DFT results

Hf5ZrN4 (C2/m) / r2SCAN / E_above_hull 76 meV per atom / cohesive energy (E_coh) 7.20 eV atom⁻¹ / electronic DOS g(EF) 0.42 per eV per atom / Sommerfeld constant without mass enhancement 10.0 mJ/(mol K²) / density 12.33 g/cm³ / formation energy per atom including spin-orbit coupling -1.534 eV atom⁻¹
KMnZrSe3 (Cmcm) / r²SCAN+rVV10 / E_above_hull 18 meV per atom / cohesive energy (E_coh) 4.46 eV atom⁻¹ / electronic DOS g(EF) 0.28 per eV per atom / Sommerfeld constant without mass enhancement 3.96 mJ/(mol K²) / density 4.73 g/cm³
Li4WO5 (P-1) / r²SCAN, quasi-harmonic to first order, at constant pressure, with the electrons' part, if any / CP (r²SCAN, T = 300 K) 195 J/(mol K)
Cs3ZnBr5 (I4/mcm) / r²SCAN+rVV10 / CV,m at 50 K 150.3 J/(mol K) / CV,m at 100 K 194.4 J/(mol K) / CV,m at 200 K 215.1 J/(mol K) / CV,m at 298 K 220.5 J/(mol K) / CV,m at 600 K 223.2 J/(mol K) / CV,m at 1000 K 224.1 J/(mol K)
Fe(SO4)F (C2/c) / r²SCAN+U / vibrational entropy at 50 K 7.7 J/(mol K) / vibrational entropy at 100 K 30.8 J/(mol K) / vibrational entropy at 200 K 79.8 J/(mol K) / vibrational entropy at 298 K 121.8 J/(mol K) / vibrational entropy at 600 K 217.0 J/(mol K) / vibrational entropy at 1000 K 298.2 J/(mol K)
SrNi3Sn2 (C2/m) / r2SCAN / E_above_hull 71 meV per atom / cohesive energy (E_coh) 4.00 eV atom⁻¹ / electronic DOS g(EF) 0.61 per eV per atom / Sommerfeld constant without mass enhancement 8.58 mJ/(mol K²) / density 6.99 g/cm³ / formation energy per atom including spin-orbit coupling -0.284 eV atom⁻¹
PuMoB4 (Pbam) / r2SCAN / E_above_hull 4 meV per atom / cohesive energy (E_coh) 6.17 eV atom⁻¹ / electronic DOS g(EF) 0.42 per eV per atom / Sommerfeld constant without mass enhancement 6.00 mJ/(mol K²) / density 9.91 g/cm³ / formation energy per atom including spin-orbit coupling -0.586 eV atom⁻¹
Rh2HfSn (I4/mmm) / r2SCAN / E_above_hull 3 meV per atom / cohesive energy (E_coh) 5.96 eV atom⁻¹ / electronic DOS g(EF) 0.30 per eV per atom / Sommerfeld constant without mass enhancement 2.80 mJ/(mol K²) / density 12.52 g/cm³ / formation energy per atom including spin-orbit coupling -0.838 eV atom⁻¹
Bi4O7 (P-1) / r2SCAN / CV,m at 50 K 66 J/(mol K) / CV,m at 100 K 129 J/(mol K) / CV,m at 200 K 199 J/(mol K) / CV,m at 298 K 232 J/(mol K) / CV,m at 600 K 262 J/(mol K) / CV,m at 1000 K 270 J/(mol K)
Ba3OTe2 (Pnma) / r²SCAN+rVV10 / CV,m at 50 K 79.8 J/(mol K) / CV,m at 100 K 117.0 J/(mol K) / CV,m at 200 K 138.6 J/(mol K) / CV,m at 298 K 144.0 J/(mol K) / CV,m at 600 K 148.2 J/(mol K) / CV,m at 1000 K 149.4 J/(mol K)
Au-doped Cu6Sn5 (Au on 3/12 Cu sites) / r2SCAN / excess volume relative to the pure elements -4.08 % / formation enthalpy -0.0730 eV/atom / energy relative to the lowest-energy decomposition products 0.016 eV/atom
Hf2Ni4AlSi3 (P-4m2) / r2SCAN / E_above_hull 56 meV per atom / cohesive energy (E_coh) 5.65 eV atom⁻¹ / electronic DOS g(EF) 0.48 per eV per atom / Sommerfeld constant without mass enhancement 11.3 mJ/(mol K²) / density 8.60 g/cm³ / formation energy per atom including spin-orbit coupling -0.751 eV atom⁻¹
Sr2Ni3PdGe4 (P-4m2) / r2SCAN / E_above_hull 45 meV per atom / cohesive energy (E_coh) 4.25 eV atom⁻¹ / electronic DOS g(EF) 0.53 per eV per atom / Sommerfeld constant without mass enhancement 12.6 mJ/(mol K²) / density 6.97 g/cm³
PtCu3Au2 (Cmmm) / r2SCAN / E_above_hull 0.0 meV per atom / cohesive energy (E_coh) 4.15 eV atom⁻¹ / electronic DOS g(EF) 0.28 per eV per atom / Sommerfeld constant without mass enhancement 3.96 mJ/(mol K²) / density 15.28 g/cm³ / formation energy per atom including spin-orbit coupling -0.117 eV atom⁻¹
NbCo3 (R-3m) / PBEsol+DMFT / Sommerfeld coefficient γ 11.212 mJ/(mol K²)
Yb5Pt3 (P63/mcm) / r2SCAN / E_above_hull 3 meV per atom / cohesive energy (E_coh) 4.46 eV atom⁻¹ / electronic DOS g(EF) 1.00 per eV per atom / Sommerfeld constant without mass enhancement 18.80 mJ/(mol K²) / density 12.78 g/cm³ / formation energy per atom including spin-orbit coupling -1.072 eV atom⁻¹
(0 0 1) Ti5O2 surface (C2/c), 5.4 Å slab / PBEsol+DMFT / Sommerfeld coefficient γ 18.599 mJ/(mol K²)
amorphous La77Lu23 oxynitride with 14% N / r²SCAN+rVV10 (remark: a learned potential made the glass) / vibrational entropy S_vib at 300 K 3.27 k_B per atom / zero-point energy (ZPE) 48.1 meV per atom
Hf3CBi2 (Immm) / r²SCAN+rVV10 / E_above_hull 67 meV per atom / cohesive energy (E_coh) 5.99 eV atom⁻¹ / electronic DOS g(EF) 0.49 per eV per atom / Sommerfeld constant without mass enhancement 6.96 mJ/(mol K²) / density 11.9 g/cm³ / formation energy per atom including spin-orbit coupling -0.501 eV atom⁻¹
VSn2S6 (R-3), same cell size and shape as NbSn2S6 / PBEsol+DMFT / Sommerfeld coefficient γ 13.536 mJ/(mol K²)
1T-TiS2 (P-3m1) / r²SCAN+rVV10 / CV,m at 50 K 12.0 J/(mol K)
YFe2Zn (R3m) / PBEsol+DMFT / Sommerfeld coefficient γ 38.780 mJ/(mol K²)
Ge(BF4)2 (C2) / r²SCAN+rVV10 / CV,m at 50 K 53 J/(mol K) / CV,m at 100 K 101 J/(mol K) / CV,m at 200 K 157 J/(mol K) / CV,m at 298 K 192 J/(mol K) / CV,m at 600 K 242 J/(mol K) / CV,m at 1000 K 261 J/(mol K)
Cr2PtPdNi2 (P4/mmm) / PBEsol+DMFT (remark: not the ground state) / Sommerfeld coefficient γ 37.296 mJ/(mol K²)